Simulation summary

formula & space group & theory & maximum atomic magnetic moment μ_max [μB] & net magnetization [T] & energy of the lowest non-ferromagnetic order relative to the ferromagnetic state [meV per magnetic atom] \\
\hline
InGaV2O6 & Cm & r2SCAN+U & 1.53 & 0.20 & -17 \\